Simulation summary

| Crystal | Symmetry | Functional | Bulk modulus [GPa] |
|---|---|---|---|
| C$_{24}$H$_{20}$N$_{4}$O$_{4}$ | P-1, No. 2 | r2SCAN+rVV10 | 17 |
| Cs3RbK2Sb2 | P3m1 | PET-MAD-S 1.6 (machine-learned potential) | 10 |
| LaMn6Ge6 | Cmmm | r2SCAN meta-GGA | 72 |
| ZnAu$_{8}$ | Immm, No. 71 | r2SCAN meta-GGA | 151 |
| Zn3(AsO4)2 | P21/c | r2SCAN meta-GGA | 103 |
| PdYbSb | Pnma, No. 62 | r2SCAN meta-GGA | 87 |
| Ca$_{4}$BaTe$_{5}$ | C2/m, No. 12 | r2SCAN+rVV10 | 39 |
| Sc$_{2}$GeAs | Cmcm, No. 63 | r2SCAN meta-GGA | 92 |
| MgPbTeO$_{6}$ | P321, No. 150 | r2SCAN meta-GGA | 146 |
| SrYPd2Ga2 | P-3m1 | r2SCAN meta-GGA | 70 |
| AlPd$_{6}$La$_{2}$ | R-3m, No. 166 | r2SCAN meta-GGA | 116 |
| BaTeF$_{6}$ | Fm-3m, No. 225 | SevenNet-0 (machine-learned potential) | 41 |